| compound | symmetry | functional | result |
|---|---|---|---|
| hexagonal Sc3PdCu2In3 | No. 189 | r²SCAN | scandium 3d occupation number per atom 1.8; mean energy of the filled scandium 3d states measured from the Fermi level -1.75 eV; palladium 4d occupation number per atom 9.3; mean energy of the filled palladium 4d states measured from the Fermi level -3.53 eV; copper 3d occupation number per atom 9.7; mean energy of the filled copper 3d states measured from the Fermi level -3.27 eV |
| Mg2Ir2In | Immm | r²SCAN | iridium 5d occupation number per atom 8.4; mean energy of the filled iridium 5d states measured from the Fermi level -2.26 eV; indium 5s occupation number per atom 1.4; mean energy of the filled indium 5s states measured from the Fermi level -6.09 eV; indium 5p occupation number per atom 2.5; mean energy of the filled indium 5p states measured from the Fermi level -3.43 eV |
| TlP5 | Pmc21 | r²SCAN | thallium 6s occupation number per atom 1.9; occupied Tl 6s band center relative to the valence band maximum -4.38 eV; thallium 6p occupation number per atom 1.1; occupied Tl 6p band center relative to the valence band maximum -3.11 eV; phosphorus 3p occupation number per atom 3.3; occupied P 3p band center relative to the valence band maximum -3.72 eV |
| orthorhombic AgPdCrO4 | No. 74 | r²SCAN+U | oxygen 2p occupation number per atom 4.9; occupied O 2p band center relative to the valence band maximum -4.05 eV |
| tetragonal NiPd12In3 | No. 123 | r²SCAN | nickel 3d occupation number per atom 8.7; mean energy of the filled nickel 3d states measured from the Fermi level -1.76 eV; palladium 4d occupation number per atom 9.3; mean energy of the filled palladium 4d states measured from the Fermi level -2.56 eV; indium 5s occupation number per atom 1.1; mean energy of the filled indium 5s states measured from the Fermi level -6.04 eV |
| monoclinic Na2Sr2TeO6 | No. 12 | r²SCAN | tellurium 5s occupation number per atom 0.7; occupied Te 5s band center relative to the valence band maximum -8.47 eV; tellurium 5p occupation number per atom 1.3; occupied Te 5p band center relative to the valence band maximum -4.45 eV; oxygen 2p occupation number per atom 5.2; occupied O 2p band center relative to the valence band maximum -1.56 eV |
| cubic LiNbRuSn | No. 216 | r²SCAN | niobium 4d occupation number per atom 4.3; occupied Nb 4d band center relative to the valence band maximum -2.06 eV; ruthenium 4d occupation number per atom 7.5; occupied Ru 4d band center relative to the valence band maximum -2.33 eV; tin 5s occupation number per atom 1.2; occupied Sn 5s band center relative to the valence band maximum -8.27 eV |
| orthorhombic Hf2ZrSn | No. 63 | r²SCAN | tin 5p occupation number per atom 3.1; mean energy of the filled tin 5p states measured from the Fermi level -2.54 eV |
| V8Mo | I4/mmm | r²SCAN | vanadium 3d occupation number per atom 4.0; mean energy of the filled vanadium 3d states measured from the Fermi level -1.45 eV; molybdenum 4d occupation number per atom 5.5; mean energy of the filled molybdenum 4d states measured from the Fermi level -2.20 eV |
| monoclinic N2TeSe2 | No. 12 | r²SCAN+rVV10 | nitrogen 2p occupation number per atom 3.0; occupied N 2p band center relative to the valence band maximum -6.28 eV; tellurium 5s occupation number per atom 2.0; occupied Te 5s band center relative to the valence band maximum -11.29 eV; tellurium 5p occupation number per atom 2.8; occupied Te 5p band center relative to the valence band maximum -4.33 eV |
| trigonal KMnFeCl6 | No. 149 | r²SCAN+U+rVV10 | potassium 3p occupation number per atom 6.0; occupied K 3p band center relative to the valence band maximum -11.94 eV; manganese 3d occupation number per atom 5.2; occupied Mn 3d band center relative to the valence band maximum -2.65 eV; iron 3d occupation number per atom 5.8; occupied Fe 3d band center relative to the valence band maximum -6.50 eV |
| Ca2Ni3ZnP4 | P-4m2 | r²SCAN | nickel 3d occupation number per atom 8.9; mean energy of the filled nickel 3d states measured from the Fermi level -2.40 eV; zinc 3d occupation number per atom 10; mean energy of the filled zinc 3d states measured from the Fermi level -8.05 eV; phosphorus 3p occupation number per atom 4.2; mean energy of the filled phosphorus 3p states measured from the Fermi level -4.29 eV |
| La7Ru4C9 | C2/m | r²SCAN | lanthanum 5d occupation number per atom 2.0; mean energy of the filled lanthanum 5d states measured from the Fermi level -2.70 eV; lanthanum 4f occupation number per atom 0.2; mean energy of the filled lanthanum 4f states measured from the Fermi level -2.16 eV; ruthenium 4d occupation number per atom 7.0; mean energy of the filled ruthenium 4d states measured from the Fermi level -3.30 eV |
| tetragonal Ag2InAl2 | No. 127 | r²SCAN | silver 4d occupation number per atom 9.7; mean energy of the filled silver 4d states measured from the Fermi level -5.66 eV; indium 5s occupation number per atom 1.3; mean energy of the filled indium 5s states measured from the Fermi level -4.99 eV; indium 5p occupation number per atom 1.9; mean energy of the filled indium 5p states measured from the Fermi level -3.92 eV |
| tetragonal CaIr4In2Ge4 | No. 121 | r²SCAN | germanium 4s occupation number per atom 1.4; occupied Ge 4s band center relative to the valence band maximum -9.08 eV; germanium 4p occupation number per atom 2.8; occupied Ge 4p band center relative to the valence band maximum -3.77 eV |
| orthorhombic SrYGa3 | No. 63 | r²SCAN | yttrium 4d occupation number per atom 1.9; mean energy of the filled yttrium 4d states measured from the Fermi level -1.89 eV; gallium 4s occupation number per atom 1.1; mean energy of the filled gallium 4s states measured from the Fermi level -6.61 eV; gallium 4p occupation number per atom 2.6; mean energy of the filled gallium 4p states measured from the Fermi level -2.31 eV |
| Ba2UCu2As4 | C2/m | r²SCAN+rVV10 | barium 5p occupation number per atom 6.0; mean energy of the filled barium 5p states measured from the Fermi level -13.30 eV; uranium 6d occupation number per atom 2.8; uranium 5f occupation number per atom 2.9; mean energy of the filled uranium 5f states measured from the Fermi level -0.65 eV; copper 3d occupation number per atom 9.7 |
| tetragonal Rh2AuIn | No. 123 | r²SCAN | indium 5p occupation number per atom 2.0; mean energy of the filled indium 5p states measured from the Fermi level -3.91 eV |
| orthorhombic TlAgTe | No. 62 | r²SCAN+rVV10 | thallium 6s occupation number per atom 1.9; occupied Tl 6s band center relative to the valence band maximum -5.25 eV; thallium 6p occupation number per atom 1.2; silver 4d occupation number per atom 9.9; occupied Ag 4d band center relative to the valence band maximum -4.21 eV; tellurium 5s occupation number per atom 1.8 |
| monoclinic BaZn2 | No. 12 | r²SCAN | barium 5p occupation number per atom 6.0; mean energy of the filled barium 5p states measured from the Fermi level -14.12 eV; zinc 3d occupation number per atom 10; mean energy of the filled zinc 3d states measured from the Fermi level -7.27 eV |
| orthorhombic Ca3Ir2Si3 | No. 62 | r²SCAN | iridium 5d occupation number per atom 8.2; mean energy of the filled iridium 5d states measured from the Fermi level -3.42 eV; silicon 3p occupation number per atom 3.3; mean energy of the filled silicon 3p states measured from the Fermi level -3.06 eV |
| triclinic NH4FeBr3 | No. 1 | r²SCAN+U+rVV10 | nitrogen 2p occupation number per atom 4.2; occupied N 2p band center relative to the valence band maximum -8.51 eV; hydrogen 1s occupation number per atom 0.5; occupied H 1s band center relative to the valence band maximum -8.51 eV; iron 3d occupation number per atom 6.2; occupied Fe 3d band center relative to the valence band maximum -3.44 eV |
| monoclinic Na2CeGeSe4 | No. 10 | r²SCAN+rVV10 | selenium 4p occupation number per atom 4.6; occupied Se 4p band center relative to the valence band maximum -2.10 eV |
| tetragonal EuIr2Ge2 | No. 139 | r²SCAN | germanium 4s occupation number per atom 1.3; mean energy of the filled germanium 4s states measured from the Fermi level -9.84 eV; germanium 4p occupation number per atom 2.7; mean energy of the filled germanium 4p states measured from the Fermi level -4.25 eV |